DFT results

orthorhombic Y4CuAu3 (Pmm2) / DFT-r2SCAN / Re ε_r at 633 nm wavelength: -9.1 / imaginary permittivity ε″ at 633 nm: 13
orthorhombic Ru3CuAl4 (Pmmm) / DFT-r2SCAN / Re ε_r at 633 nm wavelength: 3.9 / imaginary permittivity ε″ at 633 nm: 17